DFT results

Crystal; Space group; System; Method; Remark; (2+/0) CTL above the VBM [eV]; (2+/0) CTL below the CBM [eV]; (0/-) CTL above the VBM [eV]; (0/-) CTL below the CBM [eV]; (-/2-) CTL above the VBM [eV]; (-/2-) CTL below the CBM [eV]
RbH2PO3; P21/c; C on O's site, site 4e at 0.33 0.13 0.76; HSE06; further charges may be stable; 3.11; 4.99; 3.53; 4.57; 5.99; 2.11